First-principles data

## FeZn3 (space group I4/mmm)
GGA-PBEsol results
lattice parameter a: 3.642 Å
lattice constant c: 15.09 Å
density: 8.364 g/cm³
mean nearest-neighbor separation: 2.563 Å
average distance from Fe to its 12 nearest neighbors: 2.608 Å

## Ba2GePd3Sn4 (space group P-4m2, no. 115)
r²SCAN results
ΔH_f: -0.66 eV per atom

## Hf4Ni3Rh (space group Pmm2)
r²SCAN results
average atomic basin volume of hafnium from Bader analysis: 14.2 Å³
average atomic basin volume of nickel from Bader analysis: 17.8 Å³
average atomic basin volume of rhodium from Bader analysis: 21.6 Å³

## Ir2Mo (space group I4_1/amd, no. 141)
r2SCAN+SOC results
density of states within about 0.4 eV of the Fermi energy: 0.686 states/eV per atom

## MoTa (space group P4/nmm, no. 129), (100) surface plane, 6.4 Å slab
r2SCAN+SOC results
remark: doubtful
density of states within about 0.2 eV of the Fermi energy: 0.995 states/eV per atom

## MgO4Se (space group Cmcm, no. 63), absolute temperature 600 K
r²SCAN results
lattice contribution to the thermal conductivity parallel to a: 5.3 W/mK
lattice contribution to the b-axis thermal conductivity: 3.8 W/mK
lattice part of the thermal conductivity along c: 3.7 W/mK

## AgNSc2Y (space group P4/mmm, no. 123)
r²SCAN results
EFG V_zz (Y): -9.91 ×10²¹ V/m²
Y-site field-gradient asymmetry parameter: 0.00
EFG V_zz (Sc): -8.22 ×10²¹ V/m²
Sc-site field-gradient asymmetry parameter: 0.04
unsigned quadrupole coupling constant (QCC) of Sc: 43.7 MHz
position of the highest-frequency peak in the scandium NQR spectrum: 9.37 MHz

## hexagonal Ga2S3, lithium at the gallium position (Li(Ga)) (site 1 of 2), on 1 of 12 sublattice sites
GGA-PBEsol results
ΔE_sub: 0.21 eV